Simulation summary

Formula; Space group; Case; Theory; Result; experiment
PdS; #194; -2% (0001) biaxial strain; PBEsol; "cell length a 3.515 Å; unit cell dimension c 5.785 Å; density 7.431 g cm⁻³; ⟨d_NN⟩ 2.492 Å; shortest Pd–neighbor distance in the first coordination shell 2.492 Å; longest Pd–X distance (X = first-shell neighbor) 2.892 Å"; unstrained PdS (P42/m): density = 6.7 g/cm³ (300 K)
MgFeRh2; #225; -; r2SCAN; "interband contribution to ε_2 at 3 eV 17; interband contribution to ε_2 at 5 eV 5.2"; -